At the r2SCAN with spin–orbit coupling level, electron carriers in O₁₄PtSi₂Sr₈ [C2] shows a Seebeck coefficient S at T = 300 K and doping concentration 1e+18 cm⁻³ of -707 uV/K, a Seebeck coefficient S at T = 300 K and doping concentration 1e+19 cm⁻³ of -508 uV/K, a Seebeck coefficient S at T = 300 K and doping concentration 1e+20 cm⁻³ of -310 uV/K and a Seebeck coefficient S at T = 300 K and doping concentration 1e+21 cm⁻³ of -103 uV/K.